Calculated properties

Compound  Space group  System  Theory  Remark  Result
BaMn2P2  I4/mmm  -  HSE06  -  calculated band gap 1.03 eV
Sc4HfZr  C2/c  -  r²SCAN  -  field gradient Vzz (Hf) -14.3 ×10²¹ V/m²; field gradient's asymmetry (Hf) 0.22; quadrupole coupling size (Hf) 1168 MHz; highest NQR line (Hf) 249 MHz; field gradient Vzz (Zr) -6.83 ×10²¹ V/m²; field gradient's asymmetry (Zr) 0.49
monoclinic ZnSiO3 pyroxene  -  Al-for-Si substitution  r2SCAN with HSE06 band edges  further charges may be stable  transition level above valence band (0/-1) 1.67 eV; transition level below conduction band (0/-1) 3.88 eV
Sr2NI  R-3m  CB electrons  r2SCAN with spin–orbit coupling  -  Seebeck coefficient at 900 K (doping 1e+18 per cm³) -671 μV/K; Seebeck coefficient at 900 K (doping 1e+19 per cm³) -474 μV/K; Seebeck coefficient at 900 K (doping 1e+20 per cm³) -279 μV/K; Seebeck coefficient at 900 K (doping 1e+21 per cm³) -112 μV/K
LaPdZnGe2  I-4m2  -  HSE06  -  volume 19.3 Å³/atom
CsPdO6I  P312  neutral interstitial Cs, 27-atom cell  TASK  -  net spin moment of the cell 1.001 μB; largest spin moment on one atom 0.276 μB
GaZr2(PO4)3  R-3c  -  r²SCAN  -  calculated band gap 4.83 eV
Zr15TaO32  P1  -  r²SCAN  -  energy of formation -3.68 eV/atom
tuite (Ca3(PO4)2)  -  O vacancy defect, site 18h at 0.16 0.84 0.57  HSE06  further charges may be stable  transition level above valence band (+2/0) 3.53 eV; transition level below conduction band (+2/0) 3.95 eV
Fr2OsCl6  Fm-3m  -  r2SCAN+rVV10  -  electron density of states mass 10 m_e; effective density of conduction states at 300 K 8.3e+20 per cm³; distance to the next conduction band of its spin 0.00 eV; distance to the conduction bottom of the other spin 1.57 eV; hole mass 13 m_e; hole density of states mass 12 m_e
CoCuSn4  P4/mmm  -  PET-OMat-S (machine-learned potential)  -  energy of formation -0.02 eV/atom
Lu2PuO6  Immm  -  r²SCAN  -  nearest neighbours (Pu–O) 2.13 Å; nearest neighbours (Lu–O) 2.25 Å